Computed values

When Sc2O3 (R-3c) is calculated with r2SCAN, the unit cell volume (hexagonal axes) is 350.1 Å³, the number of atoms in the cell is 30 and the volume per atom is 11.67 Å³.

We ran optB86b-vdW on ordered Hf1.5Zr0.5N (Amm2, no. 38) and found that its unit cell volume (12 atoms) is 185.2 Å³ and its volume per atom is 15.44 Å³.

When Al2Ga4InN7 (R3m, no. 160) is calculated with r2SCAN, the unit cell volume (hexagonal axes, Z = 3) is 491.4 Å³ and the volume per atom is 11.70 Å³.

We ran MACE-MPA-0 (machine-learned potential) on In2SbGaAlAs5 (Cm) and found that its unit cell volume is 559.8 Å³ and its number of formula units Z is 2.

We ran PBEsol on TlLi2Cl3 (Immm, no. 71) and found that its unit cell volume (12 atoms) is 260.3 Å³.

When Zr2Ru3NiSi2Ge (Amm2) is calculated with r2SCAN, the unit cell volume (Z = 2) is 271.9 Å³.

When La3Y3PSb5 (P1) is calculated with r2SCAN, the unit cell volume is 375.5 Å³ and the number of formula units Z is 1.

When Ca14NaB5N15 (P4/m, no. 83) is calculated with r2SCAN, the unit cell volume is 509.2 Å³ and the number of atoms in the cell is 35.